chalcopyrite AgInSe2 [I-42d], holes
functional: HSE06 + SOC
Seebeck coefficient at 300 K and a carrier concentration of 1e+18 cm⁻³: 428 μV/K
Seebeck coefficient at 300 K and a carrier concentration of 1e+19 cm⁻³: 244 μV/K
Seebeck coefficient at 300 K and a carrier concentration of 1e+20 cm⁻³: 118 μV/K
Seebeck coefficient at 300 K and a carrier concentration of 1e+21 cm⁻³: 49 μV/K

TiPb2O4 [Pnma], electron transport
functional: r2SCAN + SOC
Seebeck coefficient at 300 K and a carrier concentration of 1e+18 cm⁻³: -561 μV/K
Seebeck coefficient at 300 K and a carrier concentration of 1e+19 cm⁻³: -364 μV/K
Seebeck coefficient at 300 K and a carrier concentration of 1e+20 cm⁻³: -180 μV/K
Seebeck coefficient at 300 K and a carrier concentration of 1e+21 cm⁻³: -54 μV/K

NbGaSrO5 [C2/c], p-type carriers
functional: HSE06 + SOC
Seebeck coefficient at 300 K and a carrier concentration of 1e+18 cm⁻³: 698 μV/K
Seebeck coefficient at 300 K and a carrier concentration of 1e+19 cm⁻³: 500 μV/K
Seebeck coefficient at 300 K and a carrier concentration of 1e+20 cm⁻³: 304 μV/K
Seebeck coefficient at 300 K and a carrier concentration of 1e+21 cm⁻³: 123 μV/K

Ti2Y2O5S2 [I4/mmm], p-type carriers
functional: HSE06 + SOC
Seebeck coefficient at 300 K and a carrier concentration of 1e+18 cm⁻³: 502 μV/K
Seebeck coefficient at 300 K and a carrier concentration of 1e+19 cm⁻³: 306 μV/K
Seebeck coefficient at 300 K and a carrier concentration of 1e+20 cm⁻³: 130 μV/K
Seebeck coefficient at 300 K and a carrier concentration of 1e+21 cm⁻³: 40 μV/K